According to DFT (r2SCAN), K2PtPuO6 (space group Fm-3m) has a conventional cell volume of 540.0 Å³, a number of formula units Z of 4 and a volume per atom of 13.50 Å³.

According to DFT (PBEsol), PdNi₃Si₄ (space group Pm) has a conventional cell volume of 100.2 Å³ and a number of atoms in the cell of 8.

At the PBEsol+SOC level, cubic GeTe (space group Fm-3m) shows a conventional cell volume of 207.1 Å³, a number of formula units Z of 4 and a volume per atom of 25.88 Å³.

At the rev-vdW-DF2 level, PbZrBr₆ (space group P312) shows a conventional cell volume (Z = 1) of 276.8 Å³ and a volume per atom of 34.59 Å³.

At the DFT-LDA level, Sr₂MgS₃ (space group P3̄m1) shows a conventional cell volume of 135.4 Å³, a number of formula units Z of 1 and a volume per atom of 22.56 Å³.

According to r²SCAN+U, MgZnMo4O8 (space group F-43m) has a conventional cell volume of 675.4 Å³, a number of formula units Z of 4 and a volume per atom of 12.06 Å³.

According to r²SCAN+rVV10, Ga2Ti7O6 (space group C2/m) has a conventional cell volume of 351.9 Å³ and a number of atoms in the cell of 30.

According to DFT (r2SCAN), Li₃(CN₂)(N₃) (space group Cm) has a conventional cell volume of 228.6 Å³ and a number of atoms in the cell of 18.

At the MACE-MPA-0 (machine-learned potential) level, LaCoGaSi (space group Cmcm) shows a conventional cell volume (16 atoms) of 306.5 Å³.

According to DFT (r2SCAN), IrPt₇Si₈ (space group Pm) has a conventional cell volume of 239.2 Å³ and a number of formula units Z of 1.

At the DFT (PBEsol) level, SrRh4P3 (space group P4/mmm) shows a conventional cell volume (Z = 1) of 129.4 Å³ and a volume per atom of 16.17 Å³.

At the DFT (PBE) level, ZrSiO₄ (space group F4̄3m) shows a conventional cell volume of 572.4 Å³ and a number of atoms in the cell of 24.